ZrGeSi$_{2}$O$_{8}$ (space group Cmm2) / MACE-MPA-0 (machine-learned potential) / unit cell volume (24 atoms): 231.5 Å³ / volume per atom: 9.648 Å³
PbCdSe$_{2}$ (space group R$\bar{3}$m) / PET-OMat-S (machine-learned potential) / unit cell volume (hexagonal axes): 321.0 Å³ / number of formula units Z: 3
Y$_{3}$Pd$_{2}$Al (space group P4/mmm) / DFT-PBEsol / unit cell volume (Z = 1): 128.9 Å³
Zr$_{3}$TcPd$_{2}$ (space group P4/mmm) / DFT-r2SCAN / unit cell volume: 109.7 Å³ / number of formula units Z: 1
L21 MgNi$_{2}$Sn / DFT-PBEsol / unit cell volume: 226.1 Å³ / number of atoms in the cell: 16 / volume per atom: 14.13 Å³
In3GaTeSe2S (space group Cm) / rVV10 / unit cell volume: 485.8 Å³ / number of atoms in the cell: 16 / volume per atom: 30.36 Å³
2H-CuInO$_{2}$ / DFT-PBEsol / unit cell volume: 109.5 Å³ / number of formula units Z: 2
Zr$_{2}$V$_{2}$SiGe (space group I4mm) / GAM / unit cell volume: 194.2 Å³ / number of formula units Z: 2
NbC (space group P$\bar{6}$m2) / DFT-PBEsol / unit cell volume: 22.69 Å³ / number of atoms in the cell: 2
TiTe$_{2}$ (space group R$\bar{3}$m) / r²SCAN+D4 / unit cell volume (hexagonal axes, 9 atoms): 257.8 Å³
V (space group Im-3m) / DFT (LDA) / unit cell volume: 25.04 Å³ / number of atoms in the cell: 2 / volume per atom: 12.52 Å³
La$_{4}$Co$_{2}$Cu (space group R$\bar{3}$m) / DFT-r2SCAN / unit cell volume (hexagonal axes, 21 atoms): 521.0 Å³ / volume per atom: 24.81 Å³
Mg2Si2SbP3 (space group C2) / DFT-r2SCAN / unit cell volume: 365.4 Å³ / number of formula units Z: 2
AlB2-type ScZn$_{2}$ / DFT-PBEsol / unit cell volume (3 atoms): 50.03 Å³
TiCuAl3 (space group I4mm) / DFT-HSE06 / unit cell volume: 149.8 Å³ / number of formula units Z: 2
CsSrVSe$_{4}$ (space group P2$_{1}$/m) / r²SCAN+rVV10 / unit cell volume: 441.0 Å³ / number of atoms in the cell: 14 / volume per atom: 31.50 Å³
Li2Ca2NdYF12 (space group P1) / r²SCAN0 / unit cell volume: 217.1 Å³ / number of atoms in the cell: 18
rhombohedral perovskite LaCrO₃ / SevenNet-0 (machine-learned potential) (remark: not the ground state) / unit cell volume (hexagonal axes, Z = 6): 366.8 Å³
NbW2Mo2 (space group Fmmm) / DFT-PBEsol / unit cell volume: 317.4 Å³ / number of formula units Z: 4
Mg4RuGa5 (space group I4mm) / DFT-r2SCAN / unit cell volume: 383.0 Å³ / number of atoms in the cell: 20
Au$_{3}$Bi$_{5}$Sb (space group P31m) / DFT-r2SCAN / unit cell volume: 253.2 Å³ / number of formula units Z: 1
BiGa$_{2}$IrO$_{8}$ (space group Cmmm) / DFT-r2SCAN / unit cell volume: 266.2 Å³ / number of formula units Z: 2
Mn$_{2}$TiSe$_{4}$ (space group Cm) / DFT-r2SCAN / unit cell volume (Z = 2): 295.3 Å³
TaV$_{5}$W$_{4}$ (space group P4/mmm) / DFT-r2SCAN / unit cell volume (Z = 1): 146.6 Å³